DFT results

When MnFePtCo$_{5}$ [Pmmm, orthorhombic] is calculated with PBEsol, the conventional cell volume (Z = 1) is 89.92 Å³ and the volume per atom is 11.24 Å³. When ilmenite-type TiSnO$_{3}$ [R$\bar{3}$, rhombohedral] is calculated with optB86b-vdW, the conventional cell volume (hexagonal axes, Z = 6) is 462.9 Å³. When C$_{6}$Br$_{6}$ [P2$_{1}$/c, monoclinic] is calculated with rVV10, the conventional cell volume is 509.8 Å³ and the number of atoms in the cell is 24. We ran MACE-MPA-0 (machine-learned potential) on ZrCoAl5 [P4/mmm] and found that its conventional cell volume is 112.1 Å³ and its number of atoms in the cell is 7.